Formula & Symmetry & System & Functional & Remark & Result \\
\hline
potassium strontium vanadate & Pnma & - & r²SCAN & - & dNN(V–O) 1.69 Å; dNN(Sr–O) 2.55 Å; dNN(K–O) 2.57 Å \\
KNaTiO3 & C2/c & electrons as charge carriers & HSE06 with spin–orbit coupling & The electrons are so heavy that they may hop rather than move in bands, which the calculation assumes & thermopower at 900 K for a doping level of 1e+18 cm⁻³ -818 μV/K; thermopower at 900 K for a doping level of 1e+19 cm⁻³ -620 μV/K; thermopower at 900 K for a doping level of 1e+20 cm⁻³ -422 μV/K; thermopower at 900 K for a doping level of 1e+21 cm⁻³ -223 μV/K \\